Simulation summary

Calculations on Rb2IrCl4F2 [C2/m] with r²SCAN+rVV10 yield a volume of the unit cell of 434.3 Å³ and a number of formula units Z of 2.

With revPBE, we obtain for Be3Al2Si6O18 [P6/mcc] a unit-cell volume of 705.9 Å³ and a number of atoms in the cell of 58.

Calculations on AgSnF6 [P-1] with r²SCAN yield a conventional cell volume of 116.3 Å³ and a number of formula units Z of 1.

With rVV10, we obtain for Hf2TiSSe5 [P3m1, trigonal] a unit cell volume of 218.0 Å³, a number of atoms in the cell of 9 and a volume per atom of 24.23 Å³.